Task: estimate the r2SCAN+rVV10 result for the β′-TaRu(101)/tetragonal ThOS(001) interface.
Answer: minimum interfacial distance 2.36 Å and interfacial dipole shift 0.0581 eV